Simulation summary

- Ba2BiSbO6 (P4/mmm, No. 123): PET-OMAD-S (machine-learned potential) unit-cell volume (10 atoms) 158.5 Å³
- ordered NbBr2.5Cl1.5 (Cm, No. 8): r2SCAN+D3(BJ)-ATM unit-cell volume 555.2 Å³, number of atoms in the cell 20